First-principles data

* monoclinic Hf$_{2}$TaNbC$_{4}$ (space group #12): PET-OMat-S (machine-learned potential) volume of the conventional unit cell (16 atoms) 189.8 Å³, volume per atom 11.86 Å³
* monoclinic SnSi$_{3}$C (space group #8): PBEsol cell volume 349.1 Å³, number of atoms in the cell 20
* cubic TiW$_{3}$N$_{4}$ (space group #221): r2SCAN unit-cell volume (8 atoms) 79.76 Å³
* tetragonal Lu$_{3}$ScZn$_{2}$In$_{2}$ (space group #107): PBEsol unit cell volume 342.6 Å³, number of formula units Z 2
* monoclinic Ag$_{2}$BiO$_{3}$ (space group #7): PBEsol (remark: doubtful: it relaxed to a cell whose proportions differ from the given one's by over 8%) unit-cell volume (24 atoms) 360.0 Å³
* rhombohedral Hf$_{2}$CAs (space group #166): PBE unit-cell volume (hexagonal axes, 12 atoms) 191.5 Å³
* rhombohedral BaGa (space group #166): PBEsol unit cell volume (hexagonal axes) 448.4 Å³, number of formula units Z 6
* LaMn3 (space group Pm): r2SCAN unit cell volume (Z = 2) 169.4 Å³, volume per atom 21.18 Å³
* rock-salt ScP (space group Fm-3m): r²SCAN+SOC cell volume 150.4 Å³, number of formula units Z 4, volume per atom 18.80 Å³
* zinc-blende copper monoiodide: PBEsol unit cell volume (8 atoms) 210.0 Å³
* monoclinic ordered Mg$_{0.5}$Cd$_{0.5}$Cl$_{2}$ (space group #10): HSE06+D3 volume of the conventional unit cell 138.2 Å³, number of atoms in the cell 6
* rhombohedral ScNbN$_{2}$ (space group #166): r2SCAN unit cell volume (hexagonal axes) 130.7 Å³, number of atoms in the cell 12